[DFT (r2SCAN)] Sr2ZnHfS5 in #36: energy above hull = 24 meV/atom, cohesive energy = 4.82 eV/atom, density = 4.69 g/cm³, formation energy with spin-orbit coupling = -1.906 eV/atom